Calculated properties

## ScSi2 (P6/mmm)
MACE-MPA-0 (machine-learned potential) results
unit-cell volume: 50.59 Å³
number of atoms in the cell: 3

## orthorhombic Fe₁₄IrGa (Cmmm, orthorhombic)
DFT (r2SCAN) results
unit-cell volume: 387.8 Å³
number of formula units Z: 2

## cubic Sr₃PBr₃ (Pm3̄m, cubic)
DFT-LDA results
unit-cell volume (Z = 1): 218.7 Å³

## orthorhombic Sr₂CeMgS₅ (Cmc2₁, orthorhombic)
DFT (r2SCAN) results
unit-cell volume (Z = 4): 884.9 Å³
volume per atom: 24.58 Å³

## orthorhombic GdNi₄Si (Cmmm, orthorhombic)
DFT (PBEsol) results
unit-cell volume: 158.7 Å³
number of formula units Z: 2

## NbCo2CdP3 (Pm)
r2SCAN+rVV10 results
unit-cell volume (70 atoms): 996.8 Å³
volume per atom: 14.24 Å³

## orthorhombic LuEu₂Rh₃Si₈ (Immm, orthorhombic)
PBE+U results
unit-cell volume (28 atoms): 476.0 Å³

## rhombohedral HgCdSeS (R3m, rhombohedral)
r2SCAN+rVV10 results
unit-cell volume (hexagonal axes): 323.5 Å³
number of formula units Z: 3
volume per atom: 26.96 Å³